First-principles data

With r²SCAN, we obtain for Ba2(BO3)Br (P-3m1) a ΔE(VB1–VB2) of 0.17 eV. Calculations on AgAl5S8 (F-43m) with r²SCAN yield a ΔE(VB1–VB2) of 0.00 eV. Calculations on LiTl(SeO4)2 (C2/m) with r²SCAN yield a ΔE(VB1–VB2) of 0.20 eV. Calculations on C12H14N6O (Cc) with r2SCAN+rVV10 yield a ΔE(VB1–VB2) of 0.00 eV.